Calculated properties

Within HSE, trirutile MgTa2O6 (uniaxial [110] strain of +1.6%) is found to have a lowest optical phonon at the zone centre (negative if imaginary) of -28.23 cm⁻¹.
Zr3PdNi3As4 (space group Pm) was studied in PET-OMat-S (machine-learned potential), where its lowest optical phonon at the zone centre (negative if imaginary) equals 87.25 cm⁻¹.
The (110) surface of NiCr2O7 (space group I41/a) was studied in r²SCAN+U (remark: perhaps lowered by a distortion), where its surface energy equals 0.2 J/m2.
Within r²SCAN, Sr2CaMg5 (space group I4/mmm) is found to have a states at the Fermi level per eV per atom of its element (Sr 4d) of 1.24 and a states at the Fermi level per eV per atom of its element (Ca 3d) of 1.06.
Within r²SCAN, Ba3CaRu2O9 (space group P-3m1) is found to have a compliances at 0 K (S11 + S12) of 3.98 1/TPa, a compliances at 0 K (S13) of -1.55 1/TPa and a compliances at 0 K (S33) of 6.06 1/TPa.
A N self-interstitial in YWN3 (space group C2/c) (at the chemical potential limit most favorable to the defect) was studied in r²SCAN with HSE06 band edges (remark: further charges may be stable), where its formation energy with Fermi level at valence band top (charge -3) equals 11.25 eV.
Ca2AgN (space group P21/m) was studied in r²SCAN, where its energy above competing phases equals -4 meV/atom and its states at Fermi level equals 0.12 per eV per atom.
Within HSE06 + spin-orbit coupling, conduction electrons in Cs2Te2 (space group Pbam) is found to have a Seebeck coefficient at 300 K (doping 1e+18 per cm³) of -586 μV/K, a Seebeck coefficient at 300 K (doping 1e+19 per cm³) of -389 μV/K, a Seebeck coefficient at 300 K (doping 1e+20 per cm³) of -201 μV/K and a Seebeck coefficient at 300 K (doping 1e+21 per cm³) of -55 μV/K.